Calculated properties

According to PET-OMat-S (machine-learned potential), silicon mononitride (space group Pnnm) has a volume of the unit cell of 101.9 Å³ and a number of formula units Z of 4. At the r²SCAN+rVV10 level, copper titanium sulfide (Cu4TiS4) (space group P-43m) shows a conventional cell volume (Z = 1) of 152.6 Å³ and a volume per atom of 16.96 Å³. According to r²SCAN, the La-Y-Ni-Al compound La2Y4NiAl2 (space group Immm) has a unit cell volume (Z = 4) of 1016 Å³. According to r²SCAN+rVV10, Cs2AlOHF5 (space group P21/c) has a unit cell volume (Z = 4) of 662.4 Å³. At the GGA-PBE level, La2Ru2I (space group P63/mmc) shows a conventional cell volume of 292.5 Å³ and a number of formula units Z of 2. According to LDA, the Ir-Cu compound Ir2Cu (space group I4/mmm) has a unit cell volume (Z = 2) of 78.27 Å³. At the rVV10 level, C7NH3S (space group P1) (remark: doubtful: this method may have relaxed the cell to another structure than the given one) shows a unit-cell volume of 263.3 Å³, a number of atoms in the cell of 24 and a volume per atom of 10.97 Å³. At the GGA-PBEsol level, the Sc-Co-In compound ScCo2In (space group Cmmm) shows a conventional cell volume of 114.5 Å³ and a number of formula units Z of 2. According to r²SCAN, lead metaniobate (space group R3) has a unit cell volume (hexagonal axes) of 1113 Å³, a number of atoms in the cell of 81 and a volume per atom of 13.74 Å³. According to r²SCAN, rubidium potassium nickel phosphide (RbKNiP2) (space group Cmcm) has a conventional cell volume (Z = 4) of 503.8 Å³. At the r²SCAN+rVV10 level, potassium palladium vanadium oxide (KPdVO4) (space group C2/m) shows a volume of the conventional unit cell (28 atoms) of 444.4 Å³. At the PET-OMat-S (machine-learned potential) level, AlCu2BSe4 (space group Ama2) shows a cell volume V of 632.7 Å³, a number of formula units Z of 4 and a volume per atom of 19.77 Å³. According to WC, titanium niobium germanide (TiNbGe2) (space group Pmm2) has a cell volume V of 65.38 Å³ and a number of atoms in the cell of 4. At the r²SCAN+D4 level, CuRh2O4H (space group P2_1/m) shows a cell volume (16 atoms) of 166.2 Å³ and a volume per atom of 10.39 Å³. According to PET-OMat-S (machine-learned potential), lanthanum rhodium germanide (La2Rh3Ge) (space group R-3m) has a unit cell volume (hexagonal axes) of 346.6 Å³ and a number of atoms in the cell of 18. According to HSE12s, Eu2Zn2GeSn (space group P-6m2) (remark: doubtful: it relaxed to a cell whose proportions differ from the given one's by over 8%) has a unit-cell volume of 157.8 Å³, a number of formula units Z of 1 and a volume per atom of 26.30 Å³. According to rMS-RPBEl, vanadium niobium carbide (VNbC2) (space group P-6m2) has a cell volume of 48.03 Å³ and a number of atoms in the cell of 4. According to LAK, SnWS2Te2 (space group Imm2) has a unit cell volume of 732.7 Å³ and a number of atoms in the cell of 24. According to MACE-MPA-0 (machine-learned potential), the Pt-Cu-Al compound PtCu2Al3 (space group P-3m1) has a unit cell volume of 81.69 Å³, a number of atoms in the cell of 6 and a volume per atom of 13.61 Å³. According to GGA-PBE, beryllium fluoride (space group I-42d) has a unit-cell volume of 165.0 Å³, a number of atoms in the cell of 12 and a volume per atom of 13.75 Å³. According to PW91, B2 YZn (space group Pm-3m) has a conventional cell volume of 44.96 Å³ and a number of formula units Z of 1. According to GGA-PBE, wurtzite SiGe (space group P6_3mc) has a volume of the unit cell of 87.52 Å³ and a number of formula units Z of 2. According to WC, ordered Sn0.25Ge0.75Se (space group C2/m) has a unit cell volume of 374.6 Å³ and a number of atoms in the cell of 16. According to r²SCAN, MgPdAgAl (space group F-43m) has a cell volume (Z = 4) of 252.2 Å³. According to LDA, the Mg-Ni-Cd compound Mg2NiCd (space group Fm-3m) has a cell volume (16 atoms) of 254.7 Å³. At the r²SCAN level, calcium manganese chloride (CaMnCl5) (space group C2/c) shows a volume of the unit cell of 725.0 Å³ and a number of formula units Z of 4. According to MACE-MPA-0 (machine-learned potential), Mo8Cr (space group I4/mmm) has a cell volume (18 atoms) of 275.4 Å³ and a volume per atom of 15.30 Å³. According to GGA-PBEsol, ZnMgPI (space group P3m1) has a cell volume V of 111.2 Å³ and a number of formula units Z of 1. At the r²SCAN+rVV10 level, C14H14Br2N6O (space group P-1) shows a cell volume V of 791.1 Å³, a number of formula units Z of 2 and a volume per atom of 10.69 Å³. According to rSCAN, cubic lanthanum aluminum oxide has a unit cell volume of 53.90 Å³, a number of formula units Z of 1 and a volume per atom of 10.78 Å³. At the HSE level, CdAlAsS (space group R3m) shows a volume of the conventional unit cell (hexagonal axes) of 287.0 Å³ and a number of formula units Z of 3. According to MACE-MPA-0 (machine-learned potential), the Zr-Rh compound Zr7Rh6 (space group R-3m) has a volume of the unit cell (hexagonal axes, 39 atoms) of 720.0 Å³ and a volume per atom of 18.46 Å³.